Computed values

At the PET-OMat-S (machine-learned potential) level, InBi [Pm-3m] shows a unit cell volume of 59.52 Å³ and a number of formula units Z of 1.
At the r²SCAN level, Co4PtRh3 [R3m] (remark: doubtful) shows a cell volume (hexagonal axes) of 307.2 Å³, a number of atoms in the cell of 24 and a volume per atom of 12.80 Å³.
According to GGA-PBEsol, Au7AgCoSn3 [Imm2] has a volume of the unit cell (Z = 2) of 425.0 Å³ and a volume per atom of 17.71 Å³.
According to r²SCAN, TiWB4 [Immm] has a volume of the conventional unit cell (Z = 2) of 102.6 Å³.
According to r2SCAN+D3, Ba6Ge25 clathrate has a volume of the unit cell of 3076 Å³, a number of formula units Z of 4 and a volume per atom of 24.81 Å³.
According to PET-OMat-S+D3(BJ) (machine-learned potential), Sb2Te3 [R-3m] has a conventional cell volume (hexagonal axes, Z = 3) of 479.0 Å³.
According to r²SCAN, SrAu2Ag2 [I4/mmm] has a unit cell volume (Z = 2) of 226.7 Å³.
According to r2SCAN+rVV10, vacancy-ordered double perovskite K2TiCl6 [Fm-3m] has a unit cell volume of 908.3 Å³, a number of formula units Z of 4 and a volume per atom of 25.23 Å³.